crystal, space group, functional, result
PbGeO2, P4mm, rev-vdW-DF2, conventional cell volume 66.04 Å³; number of formula units Z 1
TaVN₂, P4/mmm, PET-OMat-S (machine-learned potential), conventional cell volume (4 atoms) 39.92 Å³
TaTe₃, Cmcm, r²SCAN+rVV10, conventional cell volume 429.9 Å³; number of atoms in the cell 16
TaTiSi₂, Cmmm, PET-OMat-S (machine-learned potential), conventional cell volume (Z = 2) 123.3 Å³; volume per atom 15.42 Å³
palmierite-type strontium orthovanadate, -, r²SCAN+rVV10, "conventional cell volume (hexagonal axes, 39 atoms) 540.1 Å³; volume per atom 13.85 Å³"
Cd3SiTe, Pmmm, DFT-LDA, conventional cell volume (5 atoms) 118.1 Å³
VMoSi4, Cmme, r2SCAN meta-GGA, conventional cell volume 311.5 Å³; number of formula units Z 4; volume per atom 12.98 Å³
Sr₃MnO₅, I4/mmm, r²SCAN+U, conventional cell volume 621.0 Å³; number of atoms in the cell 36; volume per atom 17.25 Å³
TiS, P-62m, SevenNet-0 (machine-learned potential), conventional cell volume (6 atoms) 101.3 Å³; volume per atom 16.88 Å³
GaI2, C2, r2SCAN meta-GGA, conventional cell volume (Z = 4) 520.7 Å³; volume per atom 43.39 Å³
BeHgS₂, R3m, r2SCAN meta-GGA, conventional cell volume (hexagonal axes) 236.4 Å³; number of atoms in the cell 12
C₂₈H₂₀Cl₈N₄O₁₀, P1̄, r²SCAN+rVV10, conventional cell volume (Z = 1) 809.9 Å³
D022 TaAl3, I4/mmm, PET-OMAD-S (machine-learned potential), conventional cell volume (Z = 2) 124.7 Å³; volume per atom 15.58 Å³
Cu₂ScAlSe₄, I4̄2m, SevenNet-0 (machine-learned potential), conventional cell volume 378.7 Å³; number of atoms in the cell 16; volume per atom 23.67 Å³
CoNi₃Si₈, Cmmm, DFT (PBEsol), conventional cell volume 307.0 Å³; number of atoms in the cell 24; volume per atom 12.79 Å³
Pb₅STe₄, R3̄m, DFT (PBEsol), conventional cell volume (hexagonal axes) 951.2 Å³; number of atoms in the cell 30
HfZn, Pm3̄m, optB86b-vdW, conventional cell volume 35.09 Å³; number of atoms in the cell 2; volume per atom 17.55 Å³
SnSiC₂, P6₃mc, PET-OMAD-S+D3(BJ) (machine-learned potential), conventional cell volume 102.6 Å³; number of formula units Z 2
Au₂As₂P, C2/m, r2SCAN meta-GGA, conventional cell volume (20 atoms) 433.8 Å³; volume per atom 21.69 Å³
SrPdIn, C2/m, r2SCAN meta-GGA, conventional cell volume (12 atoms) 309.5 Å³
CsTiTeSe, Cc, r²SCAN+rVV10, conventional cell volume (16 atoms) 603.6 Å³
Y4RuCu3, P4/mmm, HSE06 hybrid DFT, conventional cell volume 166.9 Å³; number of atoms in the cell 8
InGaP2, Pmn21, CHGNet 0.3.0 (machine-learned potential), conventional cell volume (8 atoms) 184.5 Å³
Bi(CO₃)F, Fdd2, HSE06 hybrid DFT, conventional cell volume 2111 Å³; number of atoms in the cell 96